DFT results

| Formula | Space group | System | Method | Remark | Result |
|---|---|---|---|---|---|
| frankdicksonite (BaF2) | - | O-for-F substitution, growth conditions most conducive to defect formation | r2SCAN with HSE06 band edges | - | formation energy at the VBM for charge state +2 -1.39 eV; formation energy at the VBM for charge state +1 -0.64 eV; formation energy at the VBM for charge state 0 1.27 eV; formation energy at the VBM for charge state -1 5.73 eV |
| Tb3CuSnS7 | P63 | Mg-for-Cu substitution, growth conditions most conducive to defect formation | r2SCAN with HSE06 band edges | further charges may be stable | formation energy at the VBM for charge state +1 -0.24 eV; formation energy at the VBM for charge state -1 3.94 eV |
| Y3ScO6 | R-3 | H at an interstitial site, growth conditions most conducive to defect formation | r2SCAN with HSE06 band edges | further charges may be stable | formation energy at the VBM for charge state +1 -1.87 eV; formation energy at the VBM for charge state -1 5.51 eV |
| AgSnO(PO4) | C2/c | Ag monovacancy, Δμ from equilibrium with the host's decomposition products | r2SCAN with HSE06 band edges | further charges may be stable | formation energy at the VBM for charge state 0 0.60 eV; formation energy at the VBM for charge state -1 1.88 eV |
| Ba2GaGeN | P21/m | Ge monovacancy, growth conditions most conducive to defect formation | r2SCAN+rVV10 with HSE06 band edges | further charges may be stable | formation energy at the VBM for charge state +3 0.97 eV; formation energy at the VBM for charge state +2 0.37 eV; formation energy at the VBM for charge state +1 0.71 eV; formation energy at the VBM for charge state 0 1.08 eV |
| K2LiInAs2 | Cmce | O-for-As substitution, Wyckoff position 8f (0, 0.1, 0.23), at the chemical potential limit most favorable to the defect | r2SCAN+rVV10 with HSE06 band edges | further charges may be stable | formation energy at the VBM for charge state +1 0.94 eV; formation energy at the VBM for charge state 0 2.16 eV; formation energy at the VBM for charge state -1 3.33 eV |
| HgZn3Te4 | Pmn21 | Al-for-Zn substitution, 2a site at x = 0, y = 0.83, z = 0.5, growth conditions giving the lowest defect formation energy | r2SCAN+rVV10 with HSE06 band edges | - | formation energy at the VBM for charge state +1 -0.46 eV; formation energy at the VBM for charge state -1 2.43 eV |
| W3Te2Se4 | P-6m2 | F-for-Te substitution, growth conditions most conducive to defect formation | r2SCAN+rVV10 with HSE06 band edges | - | formation energy at the VBM for charge state +1 0.63 eV; formation energy at the VBM for charge state 0 1.67 eV; formation energy at the VBM for charge state -1 3.04 eV |